r²SCAN+DMFT at 600 K with a fixed double counting, paramagnetic predicts that Ni2Rh [I4/mmm] (double counting: fixed, kelvin: 600) has an energy gap from paramagnetic DMFT of 0.0 eV.
r²SCAN+DMFT at 600 K with a fixed double counting, paramagnetic gives CoNi8 [Cmcm] (double counting: fixed, bands: r2scan, kelvin: 600) an energy gap from paramagnetic DMFT of 0.0 eV, a maximum single-axis long-lived local moment of the paramagnetic phase from DMFT of 1.03 μ_B and a maximum root-mean-square z component of the instantaneous local moment in DMFT of 1.67 μ_B.
PBEsol+DMFT at 600 K with a fixed double counting, paramagnetic predicts that FeCo4Ga5 [P4/mmm] has an energy gap from paramagnetic DMFT of 0.0 eV, a DMFT mass enhancement of 2.41, a γ per formula unit (DMFT) of 42.8 mJ/(mol K²), a maximum root-mean-square z component of the instantaneous local moment in DMFT of 2.09 μ_B and a DMFT local moment m_loc on long timescales of 1.41 μ_B.
PBEsol+DMFT at 600 K with a fixed double counting, paramagnetic gives CoTaTe2 [P21/c] an energy gap from paramagnetic DMFT of 0.0 eV, a DMFT mass enhancement of 1.30, a γ per formula unit (DMFT) of 7.3 mJ/(mol K²), a maximum root-mean-square z component of the instantaneous local moment in DMFT of 1.42 μ_B and a maximum single-axis long-lived local moment of the paramagnetic phase from DMFT of 0.20 μ_B.
r²SCAN+DMFT at 600 K with a fixed double counting, paramagnetic predicts that Li5Hf3Ti4Te14 [P-3m1] (double counting: fixed, bands: r2scan, kelvin: 600) has an energy gap from paramagnetic DMFT of 0.0 eV, a maximum single-axis long-lived local moment of the paramagnetic phase from DMFT of 0.74 μ_B and a maximum root-mean-square z component of the instantaneous local moment in DMFT of 1.66 μ_B.
r²SCAN+DMFT at 600 K with a fixed double counting, paramagnetic predicts that β-CoGa has an energy gap from paramagnetic DMFT of 0.0 eV.
r²SCAN+DMFT at 600 K with a fixed double counting, paramagnetic predicts that Ti2CN [R-3m] has an energy gap from paramagnetic DMFT of 0.0 eV, a DMFT mass enhancement of 1.10, a γ per formula unit (DMFT) of 3.4 mJ/(mol K²), a maximum root-mean-square z component of the instantaneous local moment in DMFT of 1.46 μ_B and a maximum single-axis long-lived local moment of the paramagnetic phase from DMFT of 0.10 μ_B.
r²SCAN+DMFT at 600 K with a fixed double counting, paramagnetic gives Ti6Mn9Ga2Si [P-3m1] (double counting: fixed, bands: r2scan, kelvin: 600) an energy gap from paramagnetic DMFT of 0.0 eV.
PBEsol+DMFT at 600 K with a fixed double counting, paramagnetic gives Co3Al2Ge2 [Immm] an energy gap from paramagnetic DMFT of 0.0 eV, a DMFT mass enhancement of 1.39, a γ per formula unit (DMFT) of 10.0 mJ/(mol K²), an instantaneous on-site magnetic moment m_inst (DMFT) of 1.347 μ_B and a DMFT local moment m_loc on long timescales of 0.22 μ_B.
PBEsol+DMFT at 600 K with a fixed double counting, paramagnetic gives MnGaGe [P4/nmm] an energy gap from paramagnetic DMFT of 0.0 eV, a maximum root-mean-square z component of the instantaneous local moment in DMFT of 3.00 μ_B and a maximum single-axis long-lived local moment of the paramagnetic phase from DMFT of 2.55 μ_B.
PBEsol+DMFT at 600 K with a fixed double counting, paramagnetic predicts that V4O7 [P-1] (double counting: fixed, bands: pbesol, kelvin: 600) has an energy gap from paramagnetic DMFT of 0.0 eV, a maximum single-axis long-lived local moment of the paramagnetic phase from DMFT of 1.69 μ_B and a maximum root-mean-square z component of the instantaneous local moment in DMFT of 2.06 μ_B. When V4O7 (P-1) is measured, the band gap is 0.15 eV.
r²SCAN+DMFT at 600 K with U = 5.4 eV and a fixed double counting, paramagnetic predicts that HfMn2H2 [I-4] (u: 5.4, double counting: fixed, bands: r2scan, kelvin: 600) has an energy gap from paramagnetic DMFT of 0.0 eV, a maximum single-axis long-lived local moment of the paramagnetic phase from DMFT of 1.80 μ_B and a maximum root-mean-square z component of the instantaneous local moment in DMFT of 2.65 μ_B.
PBEsol+DMFT at 600 K with a fixed double counting, paramagnetic predicts that Ti2Ni [Fd-3m] (double counting: fixed, bands: pbesol, kelvin: 600) has an energy gap from paramagnetic DMFT of 0.0 eV, a DMFT mass enhancement of 1.20, a γ per formula unit (DMFT) of 15.3 mJ/(mol K²), a maximum single-axis long-lived local moment of the paramagnetic phase from DMFT of 0.30 μ_B and a maximum root-mean-square z component of the instantaneous local moment in DMFT of 1.66 μ_B.
r²SCAN+DMFT at 600 K with a fixed double counting, paramagnetic predicts that Mn7C3 [Pnma] has an energy gap from paramagnetic DMFT of 0.0 eV, a maximum root-mean-square z component of the instantaneous local moment in DMFT of 2.42 μ_B and a maximum single-axis long-lived local moment of the paramagnetic phase from DMFT of 1.23 μ_B.
PBEsol+DMFT at 600 K with a fixed double counting, paramagnetic gives Pd13As2 [P-1] an energy gap from paramagnetic DMFT of 0.0 eV, a DMFT mass enhancement of 1.10, a γ per formula unit (DMFT) of 18.0 mJ/(mol K²), a maximum root-mean-square z component of the instantaneous local moment in DMFT of 0.72 μ_B and a maximum single-axis long-lived local moment of the paramagnetic phase from DMFT of 0.00 μ_B.
PBEsol+DMFT at 600 K with a fixed double counting, paramagnetic predicts that Ta3MoS8 [Cm] has an energy gap from paramagnetic DMFT of 0.0 eV, a DMFT mass enhancement of 1.00, a γ per formula unit (DMFT) of 16.6 mJ/(mol K²), a maximum root-mean-square z component of the instantaneous local moment in DMFT of 1.76 μ_B and a maximum single-axis long-lived local moment of the paramagnetic phase from DMFT of 0.20 μ_B.